Calculated properties

With SevenNet-l3i5 (machine-learned potential), we obtain for GaNiCaSr (#160) a Voigt–Reuss–Hill shear modulus of 6.89 GPa, a Hill-averaged Young's modulus of 17.56 GPa, an elastic constant C$_{11}$ of 29.12 GPa, an elastic constant C$_{12}$ of 14.17 GPa, an elastic constant C$_{13}$ of 3.52 GPa and an elastic constant C$_{33}$ of 21.30 GPa.